PdPtH [P-6m2] by r2SCAN+rVV10 -> magnetic moment per atom 0.00 μ_B/atom
TlReOBr4 [C2/m] by r2SCAN+rVV10 -> magnetic moment per atom 0.00 μ_B/atom